Computed values

3C-SiC, C vacancy paired with P at the Si position by r2SCAN -> ΔE relative to the closest pair (lowest found, q = +1, d = 3.61 Å) 0.83 eV